Task: estimate the PBE result for La7Mn2Al (P4/mbm).
Answer: conventional cell volume 613.0 Å³, number of atoms in the cell 20 and volume per atom 30.65 Å³

Task: estimate the r2SCAN result for Ni2CuIn6 (No. 139).
Answer: conventional cell volume 358.0 Å³, number of atoms in the cell 18 and volume per atom 19.89 Å³

Q: What does HSE06 give for wolframite-type FeWO4?
A: The conventional cell volume (12 atoms) is 134.2 Å³.

Task: estimate the MACE-MPA-0 (machine-learned potential) result for Ba3Fe2O5S (P4/mmm).
Answer: conventional cell volume 188.0 Å³ and number of atoms in the cell 11

Task: estimate the r2SCAN result for HfNiCuAl (F-43m).
Answer: conventional cell volume (Z = 4) 226.7 Å³ and volume per atom 14.17 Å³

Task: estimate the SevenNet-0 (machine-learned potential) result for NbW (Cmmm).
Answer: conventional cell volume 68.54 Å³ and number of atoms in the cell 4

Task: estimate the vdW-DF3-opt2 result for LiNH2 (P-421m).
Answer: conventional cell volume 59.84 Å³ and number of atoms in the cell 8

Q: What does r2SCAN give for Y2TlGe2 (No. 127)?
A: The conventional cell volume (10 atoms) is 235.2 Å³.

Task: estimate the r2SCAN result for TiWP2 (P-3m1).
Answer: conventional cell volume 58.92 Å³ and number of atoms in the cell 4

Q: What does PBEsol give for ordered Sn0.5Si0.5O2 (No. 47)?
A: The conventional cell volume (12 atoms) is 121.6 Å³ and the volume per atom is 10.13 Å³.

Task: estimate the r2SCAN+rVV10 result for TlTiS4 (No. 14).
Answer: conventional cell volume (Z = 8) 1137 Å³

Q: What does PET-OMAD-S (machine-learned potential) give for Ba4Mg4AlGa3 (I4mm)?
A: The conventional cell volume (24 atoms) is 718.1 Å³ and the volume per atom is 29.92 Å³.

Task: estimate the MACE-MPA-0 (machine-learned potential) result for LiInO2 (No. 187).
Answer: conventional cell volume 51.39 Å³ and number of formula units Z 1

Q: What does r2SCAN+rVV10 give for AgCuCoSn (No. 47)?
A: The conventional cell volume (4 atoms) is 58.23 Å³ and the volume per atom is 14.56 Å³.

Q: What does r2SCAN+rVV10 give for La5Ga2Bi (No. 140)?
A: The conventional cell volume is 999.0 Å³, the number of atoms in the cell is 32 and the volume per atom is 31.22 Å³.

Task: estimate the PET-OMat-S (machine-learned potential) result for UPSe (No. 129).
Answer: conventional cell volume 124.2 Å³ and number of atoms in the cell 6

Task: estimate the SevenNet-l3i5 (machine-learned potential) result for BaPd2Ge (R-3m).
Answer: conventional cell volume (hexagonal axes) 293.1 Å³, number of formula units Z 3 and volume per atom 24.43 Å³

Q: What does PBEsol give for MnFe2Pd3Ni3 (No. 155)?
A: The conventional cell volume (hexagonal axes, 27 atoms) is 338.3 Å³.

Q: What does PBEsol give for ordered AgCl0.5Br0.5 (No. 122)?
A: The conventional cell volume is 434.8 Å³ and the number of atoms in the cell is 16.

Task: estimate the PET-OMat-S (machine-learned potential) result for Ni6PtPd (No. 225).
Answer: conventional cell volume (Z = 4) 385.7 Å³

Task: estimate the r2SCAN result for HfSiO4 (P-4m2).
Answer: conventional cell volume (6 atoms) 60.56 Å³

Q: What does r2SCAN give for Y4Fe3CoB4 (No. 115)?
A: The conventional cell volume is 190.6 Å³ and the number of formula units Z is 1.

Task: estimate the LDA result for PbAt2 (No. 36).
Answer: conventional cell volume (Z = 4) 498.8 Å³ and volume per atom 41.57 Å³

Task: estimate the MACE-MPA-0 (machine-learned potential) result for ordered Hf0.625Ti0.375N (No. 12).
Answer: conventional cell volume (32 atoms) 351.3 Å³

Q: What does MACE-MPA-0 (machine-learned potential) give for Au2SnCuIn2 (No. 5)?
A: The conventional cell volume is 251.6 Å³ and the number of formula units Z is 2.

Task: estimate the r2SCAN+rVV10 result for Ca2ZrTiSi2O10 (No. 2).
Answer: conventional cell volume 191.7 Å³, number of formula units Z 1 and volume per atom 11.98 Å³

Task: estimate the PET-MAD-S 1.6 (machine-learned potential) result for ordered Cd0.2Hg0.8S (No. 160).
Answer: conventional cell volume (hexagonal axes) 780.0 Å³, number of atoms in the cell 30 and volume per atom 26.00 Å³

Q: What does HSE06+D3(BJ) give for Ti2PtS4Se2 (P3m1)?
A: The conventional cell volume is 169.9 Å³ and the number of atoms in the cell is 9.

Q: What does MACE-MPA-0 (machine-learned potential) give for Y2O3 (No. 60)?
A: The conventional cell volume is 289.1 Å³ and the number of formula units Z is 4.

Q: What does r2SCAN give for LaPt2CuSi2 (P-3m1)?
A: The conventional cell volume (6 atoms) is 106.7 Å³.

Q: What does PBE+rVV10L give for rock-salt InN (Fm-3m)?
A: The conventional cell volume is 103.3 Å³ and the number of atoms in the cell is 8.

Task: estimate the PET-OMat-S (machine-learned potential) result for Y4LaAl5 (No. 123).
Answer: conventional cell volume (Z = 1) 241.2 Å³ and volume per atom 24.12 Å³